Simulation summary

Q: What does DFT (r2SCAN) give for ScZr2NbN4 (I-4m2)?
A: The unit cell volume (Z = 2) is 184.0 Å³ and the volume per atom is 11.50 Å³.

Task: estimate the DFT (r2SCAN) result for alpha-alane (AlH3).
Answer: conventional cell volume (hexagonal axes, Z = 6) 198.6 Å³

Task: estimate the PET-OMAD-S (machine-learned potential) result for InGaPAs (Pmm2).
Answer: unit cell volume (4 atoms) 96.00 Å³

Q: What does DFT (PBEsol) give for RuSc2Si (Fm-3m, #225)?
A: The volume of the conventional unit cell (Z = 4) is 262.9 Å³.

Q: What does DFT (r2SCAN) give for Ba3Cu2Sc2O5S2 (I4/mmm)?
A: The unit cell volume (Z = 2) is 466.5 Å³.

Task: estimate the rigid-ion Morse (force field) result for TiGeO4 (Cmmm, #65).
Answer: unit cell volume 119.1 Å³ and number of atoms in the cell 12

Q: What does DFT (r2SCAN) give for Zr3Si4Se (Pmmn, #59)?
A: The cell volume (Z = 2) is 283.2 Å³.

Q: What does SCAN+rVV10 give for anatase-type ZrO2 (I41/amd, #141)?
A: The unit cell volume (Z = 4) is 171.3 Å³.

Q: What does DFT (LDA) give for rutile ZnF2?
A: The cell volume (Z = 2) is 67.09 Å³.

Task: estimate the DFT (LDA) result for Hg6S2SeTe3 (Cm, #8).
Answer: unit-cell volume 709.0 Å³ and number of formula units Z 2

Q: What does DFT (PBE) give for NiLaP (P63/mmc, #194)?
A: The cell volume V (Z = 2) is 115.6 Å³ and the volume per atom is 19.26 Å³.

Task: estimate the r2SCAN+D3(BJ) result for Al4Te3SeAt4 (P1).
Answer: unit-cell volume 444.3 Å³ and number of formula units Z 1

Task: estimate the r2SCAN+rVV10 result for Rb2SiSe2S (C2/m, #12).
Answer: unit cell volume (Z = 4) 758.9 Å³

Task: estimate the DFT (r2SCAN) result for Cd8Se3Te5 (Pm, #6).
Answer: cell volume 524.7 Å³, number of atoms in the cell 16 and volume per atom 32.79 Å³

Q: What does DFT (PBEsol) give for AuLuSSe (R-3m, #166)?
A: The cell volume (hexagonal axes, Z = 6) is 518.5 Å³.

Q: What does DFT (PBE) give for Bi2Tl2TeSe3 (Cm, #8)?
A: The volume of the unit cell (16 atoms) is 512.6 Å³.

Q: What does DFT (PBEsol) give for Ga3ZnY3Ge2 (P-62m, #189)?
A: The conventional cell volume is 174.9 Å³, the number of atoms in the cell is 9 and the volume per atom is 19.44 Å³.

Task: estimate the PET-MAD-S 1.6 (machine-learned potential) result for Ta2CGe (R-3m, #166).
Answer: unit cell volume (hexagonal axes) 170.8 Å³ and number of atoms in the cell 12

Task: estimate the BLYP result for SnMn2CdO6 (R3, #146).
Answer: unit cell volume (hexagonal axes) 371.6 Å³ and number of atoms in the cell 30

Q: What does DFT (r2SCAN) give for Mo5Nb3 (P4/mmm)?
A: The volume of the conventional unit cell is 131.5 Å³, the number of formula units Z is 1 and the volume per atom is 16.43 Å³.

Q: What does DFT (LDA) give for PdMg2H4 (I4/mmm, #139)?
A: The unit-cell volume is 121.8 Å³ and the number of atoms in the cell is 14.

Task: estimate the optB88-vdW result for PtHfS4 (P2/m, #10).
Answer: cell volume 123.1 Å³, number of atoms in the cell 6 and volume per atom 20.52 Å³

Task: estimate the PET-MAD-S 1.6 (machine-learned potential) result for NbTaO5 (Pm, #6).
Answer: cell volume 96.56 Å³ and number of formula units Z 1

Q: What does DFT (r2SCAN) give for Hf2Ge (I4/mcm, #140)?
A: The cell volume V (Z = 4) is 230.4 Å³ and the volume per atom is 19.20 Å³.